{"formula": "Mg3WN4", "sg": "Fmm2", "xc": "at 0 K, r²SCAN+rVV10", "maximum clamped Pockels coefficient r^S [pm/V]": 6.34, "clamped n³r along the optimal direction [pm/V]": 113.1, "highest ratio of constant-strain n³r to relative permittivity along the field [pm/V]": 6.54}
{"formula": "CsOH", "sg": "#36", "xc": "at 0 K, r²SCAN", "maximum clamped Pockels coefficient r^S [pm/V]": 2.81, "clamped n³r along the optimal direction [pm/V]": 13.1, "highest ratio of constant-strain n³r to relative permittivity along the field [pm/V]": 1.08}
{"formula": "K2Se3", "sg": "Cmc21", "xc": "at 0 K, r²SCAN", "maximum clamped Pockels coefficient r^S [pm/V]": 39.68, "clamped n³r along the optimal direction [pm/V]": 618.9, "highest ratio of constant-strain n³r to relative permittivity along the field [pm/V]": 64.95}
{"formula": "KLiSeO3", "sg": "#9", "xc": "at 0 K, r²SCAN", "maximum clamped Pockels coefficient r^S [pm/V]": 4.83, "clamped n³r along the optimal direction [pm/V]": 18.2, "highest ratio of constant-strain n³r to relative permittivity along the field [pm/V]": 2.78}